1. PdAuAgIn2 in P3m1: r²SCAN calculated band gap 0.0 eV
2. KFeCrF₆ in C2/c, No. 15: HSE calculated band gap 3.5 eV
3. TaNb₆WC₄ in P3m1, No. 156: PET-OMAD-S (machine-learned potential) shear modulus (VRH average) 71.89 GPa, modulus of elasticity (Hill average) 193.1 GPa, elastic stiffness coefficient c11 372.2 GPa, elastic stiffness coefficient c12 111.8 GPa, elastic stiffness coefficient c13 131.3 GPa, elastic stiffness coefficient c33 352.9 GPa
4. NiAuSn₆ in R3̄, No. 148: r²SCAN EFG tensor eigenvalue Vzz for Ni -0.64 ×10²¹ V/m², Ni quadrupolar asymmetry parameter ηQ 0.00, modulus of the nickel nuclear quadrupole coupling e²Qq/h 2.49 MHz, highest pure quadrupole resonance frequency of nickel 1.24 MHz, EFG tensor eigenvalue Vzz for Sn -15.9 ×10²¹ V/m², Sn quadrupolar asymmetry parameter ηQ 0.29